Calculated properties

formula, space group, system, theory, result
Li4TeO5, P-1, (001) surface, r²SCAN, surface formation energy 0.71 J m⁻²
SrGaB2O6, R-3, -0.5% biaxial strain in the (0001) plane, r²SCAN+D4, cell volume per atom 11.2 Å3/atom
SrAg2Se2, P-3m1, -, HSE06 with spin–orbit coupling, intrinsic Seebeck coefficient at 900 K with DOS scattering -786 μV K⁻¹
trigonal Ca2MgCu2, "P-3m1, #164", -, LDA, density of states within about 0.4 eV of the Fermi energy 0.678 states/eV per atom
sigma-phase Nb2Al, -, -, r²SCAN, Nb 4d electron count per atom (filled states) 4.3; DOS-weighted average of E − E_F over occupied Nb 4d states -1.88 eV; Al 3p electron count per atom (filled states) 2.2; DOS-weighted average of E − E_F over occupied Al 3p states -2.86 eV
tetragonal YCo2GeP, "I4mm, #107", -, r²SCAN, μ_0M 0.22 T; Fermi-level spin polarization 10 %
triclinic C10H12FeN6O2PdS4, "P-1, #2", -, r²SCAN+rVV10, electron effective mass m* 0.82 m₀
L12 Cu3Zn, -, -, r²SCAN, average QTAIM atomic volume of Cu 12.0 Å3; average QTAIM atomic volume of Zn 11.7 Å3